DFT results

Ga₂SnTe in #122
functional: PET-MAD-S 1.6 (machine-learned potential)
atomic volume: 30.2 Å3/atom